Computed values

r2SCAN run on CaGe2O5 [Pbam], (201) surface, ending in O over O and CaGe2O2 finished: outward shift δz of outer O atoms with respect to mid-slab = 0.00 Å
r²SCAN+rVV10 run on Pt (111) on V₂AlC (0001), coincidence cell 2 finished: work of separation per unit area = 6.03 J m⁻², closest atomic contact across the interface = 2.35 Å, contact potential difference = 0.958 eV
r2SCAN run on tetragonal BeCdSe₂ [I4̄2d] finished: formation energy = -0.82 eV atom⁻¹
HSE06 run on triclinic manganese(III) carbonate [P1] finished: largest sphere-integrated Mn moment magnitude = 3.40 Bohr magnetons
r²SCAN+U run on tetragonal MgMnGaO₄ [P4₁22] finished: C11 = 321 GPa, C12 = 77.1 GPa, C13 = 129 GPa, C33 = 212 GPa, C44 = 92.8 GPa, C66 = 37.8 GPa
r²SCAN+rVV10 run on I4/mmm NbGa3(001) on I4/mmm Ba3In2O6(001) (remark: this method failed a lab check: work of separation) finished: work of separation per unit area = 0.84 J m⁻²
r²SCAN shifted to the HSE06 gap with spin–orbit coupling run on C6H16N2O6P2Pb [C2/c] finished: direct absorption edge (α = 1 μm⁻¹) = 5.02 eV, calculated absorption edge offset above Eg = 0.44 eV, direct absorption edge (α = 10 μm⁻¹) = 5.15 eV, optical absorption coefficient for vertical transitions at a wavelength of 589 nm = 0.00 per μm, maximum theoretical PV efficiency for a 0.5-micrometer-thick absorber (direct absorption only) = 0.0 %
PBEsol run on 3C-SiC [F-43m], V substituting for Si, 1 in 27 (remark: doubtful: the moment doesn't fit the electron count, so bands are partly filled on this k-mesh) finished: net magnetic moment of the simulation cell (spin only) = 0.626 Bohr magnetons, largest atomic spin magnetic moment = 0.553 Bohr magnetons
r2SCAN run on trigonal CdScPuO₆ [P3̄1c] finished: mean atomic volume = 13.4 Å^3/atom
r2SCAN run on tetragonal Fe₄Al₃B₂ [P4/mmm] finished: ⟨V_Bader⟩(Fe) = 13.7 Å³, ⟨V_Bader⟩(Al) = 5.6 Å³, ⟨V_Bader⟩(B) = 9.5 Å³
r2SCAN run on tetragonal Sc₅Ru₄Cu [P4/mmm] finished: Sc 3d contribution to N(EF) in states per eV per Sc atom = 0.45, Ru 4d contribution to N(EF) in states per eV per Ru atom = 0.35, Cu 3d contribution to N(EF) in states per eV per Cu atom = 0.055
r²SCAN+rVV10 shifted to the HSE06 gap run on monoclinic CsRbNbI₆ [C2] finished: calculated absorption edge offset above Eg = 0.13 eV, direct absorption edge (α = 10 μm⁻¹) = 2.22 eV, optical absorption coefficient for vertical transitions at a wavelength of 589 nm = 2.3 per μm, maximum theoretical PV efficiency for a 0.5-micrometer-thick absorber (direct absorption only) = 24.3 %